DFT results

Re3Ni (P63/mmc) by r²SCAN+rVV10 => net magnetisation per formula unit 0.00 Bohr magnetons
tetragonal SrCu<sub>2</sub>Si<sub>2</sub> (I4/mmm, No. 139) by r²SCAN+rVV10 => net magnetisation per formula unit 0.00 Bohr magnetons